Simulation summary

## LaRh3Pt2 (P6/mmm, #191)
r²SCAN results
density of states at the Fermi level: 0.74 per eV per atom

## Y8CN3S4 (R-3m, #166)
r²SCAN results
ε2 at 0.5 eV excluding the intraband (Drude) term: 1.2
ε2 at 0.75 eV excluding the intraband (Drude) term: 0.69
ε2 at 1 eV excluding the intraband (Drude) term: 1.7
ε2 at 1.25 eV excluding the intraband (Drude) term: 3.3
ε2 at 1.5 eV excluding the intraband (Drude) term: 3.1
ε2 at 2 eV excluding the intraband (Drude) term: 2.0